1. NaIrS2 (P-3m1): PBE average volume per atom 18.4 A^3/atom
2. YPaO4 (I41/amd): r²SCAN average volume per atom 12.9 A^3/atom